Au2CuAgIn8 [I4/mmm] by r2SCAN+SOC -> cell volume 548.1 Å³, number of formula units Z 2
Pt<sub>6</sub>Ir<sub>3</sub>Ca<sub>2</sub>B<sub>6</sub> [P6/mmm] by r²SCAN -> volume of the unit cell 245.6 Å³, number of formula units Z 1
Pt<sub>4</sub>Te<sub>3</sub>SSe<sub>4</sub> [Cm] by rVV10 -> unit cell volume 562.8 Å³, number of formula units Z 2
InCuBa<sub>2</sub> [Fm-3m] by GGA-PBEsol -> unit cell volume 526.4 Å³, number of formula units Z 4
Co2Te3O8 [C2/c] by GGA-PBEsol -> unit-cell volume (Z = 4) 720.9 Å³
ordered AgIn<sub>0.5</sub>Ga<sub>0.5</sub>Te<sub>2</sub> [I-42m] by vdW-DF2 -> unit cell volume 587.2 Å³, number of atoms in the cell 16
KMoO<sub>5</sub>PCl [P4/nmm] by r2SCAN+U -> volume of the conventional unit cell 306.7 Å³, number of formula units Z 2
IrZrSi [Pnma] by HSE -> conventional cell volume 190.5 Å³, number of formula units Z 4, volume per atom 15.88 Å³
AuLuSi [P-6m2] by r²SCAN -> unit cell volume 113.9 Å³, number of formula units Z 2
beta-ZnNi [Pm-3m] by SevenNet-l3i5 (machine-learned potential) -> unit-cell volume 24.06 Å³, number of atoms in the cell 2
Na<sub>5</sub>Sb<sub>2</sub>H [P4mm] by GGA-PBEsol -> cell volume 206.8 Å³, number of atoms in the cell 8
AlGa<sub>2</sub>AsSb<sub>2</sub> [I-4m2] by HSE -> unit cell volume (12 atoms) 259.6 Å³
ZnCu<sub>2</sub>SiTe<sub>4</sub> [I-4] by r2SCAN+rVV10 -> cell volume (16 atoms) 418.7 Å³
Pt<sub>8</sub>Ge [I4/mmm] by r²SCAN -> unit cell volume (Z = 2) 273.6 Å³
Li4PbN2 [I41/amd] by GGA-PBEsol -> unit cell volume (28 atoms) 381.9 Å³
ZrHf<sub>2</sub>N [Immm] by HSE -> conventional cell volume 141.5 Å³, number of atoms in the cell 8
YNi4Ga [Cmmm] by r²SCAN -> cell volume 165.4 Å³, number of atoms in the cell 12
TlBO<sub>3</sub> [R-3c] by r2SCAN+rVV10 -> unit cell volume (hexagonal axes, Z = 6) 342.9 Å³
ordered Cs<sub>0.25</sub>K<sub>0.75</sub>VN<sub>2</sub> [P-4m2] by MACE-MPA-0 (machine-learned potential) -> unit-cell volume (16 atoms) 286.2 Å³
AlAgScY [F-43m] by r²SCAN -> unit cell volume (Z = 4) 352.6 Å³
Al<sub>3</sub>InAs<sub>4</sub> [Pmn2<sub>1</sub>] by r²SCAN -> cell volume 385.9 Å³, number of formula units Z 2
Ta2NbRu3 [P4/mmm] by GGA-PBEsol -> volume of the unit cell 93.36 Å³, number of atoms in the cell 6
VScPSb [P6<sub>3</sub>mc] by GGA-PBE -> volume of the conventional unit cell 149.5 Å³, number of atoms in the cell 8, volume per atom 18.68 Å³
La<sub>2</sub>P [Fm-3m] by r2SCAN+rVV10 -> cell volume (12 atoms) 345.7 Å³